Formula, Symmetry, Functional, Result
CaNbGe3, "P63/mmc, hexagonal", r2SCAN meta-GGA, field gradient Vzz (Ca) 0.48 ×10²¹ V/m²; field gradient's asymmetry (Ca) 0.00; quadrupole coupling size (Ca) 0.475 MHz; highest NQR line (Ca) 0.102 MHz; field gradient Vzz (Nb) -7.37 ×10²¹ V/m²; field gradient's asymmetry (Nb) 0.00
LiCu2MnCl6, "C2/c, monoclinic", r²SCAN+U, field gradient Vzz (Li) -0.05 ×10²¹ V/m²; field gradient's asymmetry (Li) 0.23; quadrupole coupling size (Li) 0.049 MHz; highest NQR line (Li) 0.025 MHz; field gradient Vzz (Cu) -9.40 ×10²¹ V/m²; field gradient's asymmetry (Cu) 0.51
SrRhPb, C2/m, r2SCAN meta-GGA, field gradient Vzz (Pb) 42.1 ×10²¹ V/m²; field gradient's asymmetry (Pb) 0.62
Ca3Zn2In3, "Cmcm, orthorhombic", r2SCAN meta-GGA, field gradient Vzz (Zn) 3.43 ×10²¹ V/m²; field gradient's asymmetry (Zn) 0.14; quadrupole coupling size (Zn) 10.1 MHz; highest NQR line (Zn) 3.03 MHz
ordered Sr0.5Ca0.5Cu5, "Pmmm, orthorhombic", r2SCAN meta-GGA, field gradient Vzz (Sr) 6.08 ×10²¹ V/m²; field gradient's asymmetry (Sr) 0.02; quadrupole coupling size (Sr) 44.8 MHz; highest NQR line (Sr) 7.47 MHz; field gradient Vzz (Ca) 2.70 ×10²¹ V/m²; field gradient's asymmetry (Ca) 0.03
Ba2GaAsTe5, "Cmc21, orthorhombic", r²SCAN+rVV10, field gradient Vzz (Ga) -2.24 ×10²¹ V/m²; field gradient's asymmetry (Ga) 0.63; quadrupole coupling size (Ga) 9.28 MHz; highest NQR line (Ga) 4.94 MHz; field gradient Vzz (As) -7.41 ×10²¹ V/m²; field gradient's asymmetry (As) 0.51
LiLaIn2Cl6, "C2/m, monoclinic", r²SCAN+rVV10, field gradient Vzz (Li) -0.03 ×10²¹ V/m²; field gradient's asymmetry (Li) 0.57; quadrupole coupling size (Li) 0.029 MHz; highest NQR line (Li) 0.016 MHz; field gradient Vzz (La) 6.61 ×10²¹ V/m²; field gradient's asymmetry (La) 0.84
KB5O7(OH)2, "P21/c, monoclinic", r2SCAN meta-GGA, field gradient Vzz (K) -1.69 ×10²¹ V/m²; field gradient's asymmetry (K) 0.99; quadrupole coupling size (K) 2.47 MHz; highest NQR line (K) 1.42 MHz